Computed values

r2SCAN meta-GGA run on Zr6FeRh5 (Cmmm) finished: DOS at the Fermi level = 0.78 per eV per atom
r2SCAN+U+rVV10 run on AgVI3 (R-3) finished: hole effective mass mh* in the (001) plane = 2.0 m0, mh* (∥ c) = 6.5 m0
r2SCAN meta-GGA run on CoRu3 (P-6m2) finished: percent change in lattice parameter a per 1% change in volume = 0.33, relative change in cell parameter c (%) for a relative volume change of 1% = 0.34
r2SCAN meta-GGA run on AuCr gate on Al2O3 (remark: a learned potential made the glass; this method failed a lab check: effective work function on HfO₂) finished: metal gate effective work function = 4.564 eV
MACE-MPA-0 (machine-learned potential) run on ZrRuIr2 (P4/mmm) finished: V/N = 16 A^3/atom
r2SCAN meta-GGA run on niccolite (NiAs) finished: shear modulus μ = 58 GPa, Young's modulus = 154 GPa
r2SCAN meta-GGA run on CaInAlF6 (P312) finished: longitudinal e_max = 0.68 C m⁻², maximum longitudinal piezoelectric strain coefficient = 53.8 pC/N, largest shear piezoelectric strain coefficient = 111 pC/N, hydrostatic d coefficient magnitude = 0.0 pC/N, max. longitudinal piezo voltage constant g = 338 mV m/N, highest electromechanical coupling constant K² (thickness mode) = 7.2 %
r2SCAN meta-GGA run on ε-FeSi finished: vibrational free energy at 50 K = 53 meV per atom, vibrational free energy at 100 K = 52 meV per atom, vibrational free energy at 200 K = 44 meV per atom, vibrational free energy at 298 K = 27 meV per atom, vibrational free energy at 600 K = -64 meV per atom, vibrational free energy at 1000 K = -243 meV per atom
HSE06 + spin-orbit coupling run on junction between GaSb0.625As0.375 and In0.6875Al0.125Ga0.1875As on InP(001) finished: conduction band lineup (second layer measured from the first layer) = -0.467 eV, valence band lineup (first layer measured from the second layer) = 0.527 eV, calculated band gap of the first layer = 0.648 eV, calculated band gap of the second layer = 0.708 eV
r2SCAN + spin-orbit coupling run on Ag2MgGeO4 (I-4) (remark: The undoped crystal's own electrons and holes change the coefficient by 10 μV/K or more up to 10¹⁸ per cm³ at 600 K and up to 10²⁰ at 900 K, and the second set's often at heavier doping and lower temperature too. Those values, of which some even have their sign reversed, hang on the gap, and on giving electrons and holes the same relaxation time. r2SCAN usually makes a gap too narrow. HSE06 gives these bands a gap of 1.93 eV) finished: intrinsic Seebeck coefficient along the a axis at 600 K = -487 uV/K, intrinsic Seebeck coefficient along the a axis at 900 K = -344 uV/K, c-axis Seebeck coefficient αc (undoped, T = 600 K) = -626 uV/K, c-axis Seebeck coefficient αc (undoped, T = 900 K) = -418 uV/K
r2SCAN+rVV10 run on C6H15N3O7 (C2/c) finished: number of 2p electrons per nitrogen atom in filled states = 3.3, centroid of the occupied N 2p PDOS (E_VBM = 0) = -7.30 eV
r2SCAN meta-GGA run on Cs2NaAsO4 (P21/m) finished: Cs-projected mean phonon frequency = 66 cm-1, Na-projected mean phonon frequency = 198 cm-1, As-projected mean phonon frequency = 318 cm-1, O-projected mean phonon frequency = 397 cm-1
r2SCAN meta-GGA run on EuDy2S4 (Pnma) finished: stiffness coefficient c11 = 78.1 GPa, stiffness coefficient c12 = 34.9 GPa, stiffness coefficient c13 = 34.1 GPa, stiffness coefficient c22 = 135 GPa, stiffness coefficient c23 = 45.2 GPa, stiffness coefficient c33 = 125 GPa
r2SCAN+D3(BJ)-ATM run on CsSn2Br5 (Fmmm), V_Br (q = 0) (4-fold site), calculated in a cell of 32 atoms (remark: doubtful: the moment doesn't fit the electron count, so bands are partly filled on this k-mesh) finished: cell spin magnetic moment = 0.667 Bohr magnetons, largest local magnetic moment (spin contribution) = 0.096 Bohr magnetons
r2SCAN+rVV10 run on RbLiOsCl6 (P312) finished: heat of formation = -1.4 eV atom⁻¹
r2SCAN+rVV10 run on BeCdSn2As4 (I-4) finished: √⟨u_c²⟩ of As at 298 K = 0.096 Å, rms displacement of As perpendicular to c at 298 K = 0.098 Å